{"compound": "HfTiIr2Cu2Ga2", "space_group": "P-4m2", "method": "r2SCAN meta-GGA", "ΔE_hull [meV atom⁻¹]": 107, "cohesive energy [eV atom⁻¹]": 5.41, "D(EF) [per eV per atom]": 0.65, "bare linear specific-heat coefficient γb [mJ/(mol K²)]": 12.16, "D_calc [g cm⁻³]": 12.45, "formation energy E_f calculated with spin–orbit coupling (SOC) [eV atom⁻¹]": -0.559}
{"compound": "an amorphous solid of 69.1% In2O3, 14.1% SnO2, 16.7% ZnO by moles", "method": "r2SCAN+rVV10", "remark": "a learned potential made the glass", "phonon contribution to the entropy at 300 K [k_B per atom]": 2.69, "ZPE [meV atom⁻¹]": 60.2}
{"compound": "MoRu3P2", "space_group": "Pmc21", "method": "r2SCAN meta-GGA", "ΔE_hull [meV atom⁻¹]": 0.0, "cohesive energy [eV atom⁻¹]": 5.76, "D(EF) [per eV per atom]": 0.34, "bare linear specific-heat coefficient γb [mJ/(mol K²)]": 4.80, "D_calc [g cm⁻³]": 9.61}
{"compound": "rhombohedral AlCdPSe", "space_group": "R3m, #160", "method": "DFT (PBEsol)", "lowest Γ-point phonon frequency excluding acoustic modes (imaginary reported as negative) [cm^-1]": 59.96, "orientationally averaged electronic relative permittivity εr,∞": 8.027, "isotropically averaged linear thermal expansion coefficient (TEC) at 300 K [×10⁻⁶ K⁻¹]": 3.996, "average Grüneisen parameter at 300 K": 0.512, "heat capacity at 300 K under constant pressure [J/(mol K)]": 90.28, "entropy S at T = 298.15 K [J/(mol K)]": 126.64}
{"compound": "Ba2Sr6RhAu", "space_group": "Fm-3m", "method": "r2SCAN meta-GGA", "ΔE_hull [meV atom⁻¹]": 29, "cohesive energy [eV atom⁻¹]": 2.63, "D(EF) [per eV per atom]": 0.57, "bare linear specific-heat coefficient γb [mJ/(mol K²)]": 13.4, "D_calc [g cm⁻³]": 3.92, "formation energy E_f calculated with spin–orbit coupling (SOC) [eV atom⁻¹]": -0.254}
{"compound": "tetragonal Zr2TeSe", "space_group": "P4mm, #99", "method": "r2SCAN meta-GGA", "ΔE_hull [meV atom⁻¹]": 105, "cohesive energy [eV atom⁻¹]": 5.24, "D(EF) [per eV per atom]": 0.57, "bare linear specific-heat coefficient γb [mJ/(mol K²)]": 5.40, "D_calc [g cm⁻³]": 6.98, "formation energy E_f calculated with spin–orbit coupling (SOC) [eV atom⁻¹]": -1.188}
{"compound": "cubic InRh3", "space_group": "Pm-3m, #221", "method": "PBEsol+DMFT", "electronic heat capacity coefficient [mJ/(mol K²)]": 12.808}
{"compound": "MoCoP2", "space_group": "P63/mmc", "method": "r2SCAN meta-GGA", "ΔE_hull [meV atom⁻¹]": 0.0, "cohesive energy [eV atom⁻¹]": 4.90, "D(EF) [per eV per atom]": 0.45, "bare linear specific-heat coefficient γb [mJ/(mol K²)]": 4.28, "D_calc [g cm⁻³]": 6.90}
{"compound": "tetragonal GaBaSbF", "space_group": "P4/nmm, #129", "method": "r2SCAN+rVV10", "ΔE_hull [meV atom⁻¹]": 59, "cohesive energy [eV atom⁻¹]": 4.17, "D(EF) [per eV per atom]": 0.17, "bare linear specific-heat coefficient γb [mJ/(mol K²)]": 1.56, "D_calc [g cm⁻³]": 5.94, "formation energy E_f calculated with spin–orbit coupling (SOC) [eV atom⁻¹]": -1.939}
{"compound": "vacancy-ordered double perovskite rubidium hexabromopalladate (Rb2PdBr6)", "method": "r2SCAN+rVV10", "S_vib(50 K) [J/(mol K)]": 92.7, "S_vib(100 K) [J/(mol K)]": 200.7, "S_vib(200 K) [J/(mol K)]": 338.4, "S_vib(298 K) [J/(mol K)]": 423.9, "S_vib(600 K) [J/(mol K)]": 578.7, "S_vib(1000 K) [J/(mol K)]": 692.1}
{"compound": "K3Mn2S4", "space_group": "C2/c", "method": "r2SCAN+rVV10", "ΔE_hull [meV atom⁻¹]": 14, "cohesive energy [eV atom⁻¹]": 3.71, "D(EF) [per eV per atom]": 0.18, "bare linear specific-heat coefficient γb [mJ/(mol K²)]": 3.78, "D_calc [g cm⁻³]": 2.59}
{"compound": "hexagonal AlTiC2", "space_group": "P-6m2, #187", "method": "PBEsol+DMFT", "electronic heat capacity coefficient [mJ/(mol K²)]": 6.732}